{"compound": "W5N6", "space_group": "P63/mcm", "system": "(11-20) surface", "method": "r²SCAN+rVV10", "γ_surf [J m-2]": 3.16}
{"compound": "Ir2PtCu", "space_group": "P4/mmm, No. 123", "method": "r²SCAN+rVV10", "average volume per atom [Å³ per atom]": 13.7}
{"compound": "La5BiSe4", "space_group": "Immm, No. 71", "method": "r²SCAN+rVV10", "resistivity–mean free path product along the worst axis [×10⁻¹⁶ Ω m²]": 26.1}
{"compound": "MnPdTe4", "system": "(010)-oriented film, approximately 8 Å in thickness, {11-20}-oriented in the parent hexagonal frame, cadmium in place of the outermost manganese", "method": "PBEsol", "remark": "doubtful", "electron spin polarization in an energy window around EF [%]": -11.95}
{"compound": "Fe6GaGe", "space_group": "P4/mmm", "method": "r²SCAN+rVV10", "DOS within ~0.2 eV of EF [states/eV per atom]": 0.431, "electron spin polarization in an energy window around EF [%]": 13.78, "largest local spin magnetic moment μ_spin [μB]": 2.643}
{"compound": "CsCa(NO2)3", "space_group": "R3", "method": "r2SCAN", "square of the largest thickness-shear coupling factor k [%]": 0.7, "largest thin-film piezoelectric coefficient e31,f [C m⁻²]": 0.09, "max. energy harvesting FoM [GPa]": 0.2}
{"compound": "MgTi2Co2Ir2Al", "space_group": "P-4m2, No. 115", "method": "r2SCAN", "bulk modulus K [GPa]": 185}
{"compound": "Ag6Zn5Sn", "space_group": "P2/m", "method": "r2SCAN", "silver 4d occupation number per atom": 9.8, "silver 4d band centre (filled states only, Fermi level at zero) [eV]": -5.43, "zinc 3d occupation number per atom": 10, "zinc 3d band centre (filled states only, Fermi level at zero) [eV]": -7.89, "tin 5s occupation number per atom": 1.7, "tin 5s band centre (filled states only, Fermi level at zero) [eV]": -7.80}
{"compound": "monoclinic TaAs2(20-1)/zinc-blende BeTe(110)", "method": "r²SCAN+rVV10", "remark": "this method failed a lab check: work of separation", "work of interfacial separation [J m-2]": 0.592}
{"compound": "CaYPtGa", "space_group": "Amm2, No. 38", "method": "r2SCAN", "Ca 3d partial density of states at the Fermi level per eV per Ca atom": 0.37, "Y 4d partial density of states at the Fermi level per eV per Y atom": 0.75, "Pt 5d partial density of states at the Fermi level per eV per Pt atom": 0.20, "Ga 4s partial density of states at the Fermi level per eV per Ga atom": 0.028, "Ga 4p partial density of states at the Fermi level per eV per Ga atom": 0.91}
{"compound": "Ca2Pd", "space_group": "I4/mcm", "method": "r2SCAN", "ε2^inter(0.5 eV)": 71, "ε2^inter(0.75 eV)": 45, "ε2^inter(1 eV)": 40, "ε2^inter(1.25 eV)": 22, "ε2^inter(1.5 eV)": 12, "ε2^inter(2 eV)": 4.8}
{"compound": "Al2B24C", "space_group": "Pnn2, No. 34", "method": "r2SCAN", "crystal density [g/cm3]": 2.69}
{"compound": "β-gallium sesquioxide", "system": "ISPIN = 1", "method": "r²SCAN+rVV10", "E_f [eV/atom]": -2.15, "lab value": "Ga2O3 (monoclinic, C2/m): formation enthalpy = -2.2576 eV/atom (298 K)"}
{"compound": "diniobium pentoxide", "space_group": "P1, No. 1", "system": "point defect V_O, 1a position with (x, y, z) = (0.86, 0.31, 0.41)", "method": "DD-RSH-CAM", "remark": "further charges may be stable", "(2+/1+) double donor level above the valence band [eV]": 2.84, "(2+/1+) double donor level below the conduction band [eV]": 1.18}
{"compound": "Co5PtCu", "space_group": "I4mm, No. 107", "system": "strained +2.25% in shear between [110] and [001]", "method": "PBEsol+DMFT", "largest paramagnetic-state d-shell local moment at long times [μB]": 1.151, "largest equal-time local magnetic moment of any d shell [μB]": 1.704, "quasiparticle mass enhancement": 2.692}
{"compound": "BaMgAgGe2", "space_group": "I-4m2, No. 119", "system": "point defect In_Ge, substituted fraction x = 1/18", "method": "HSE12s", "DOS within ~0.4 eV of EF [states/eV per atom]": 0.243}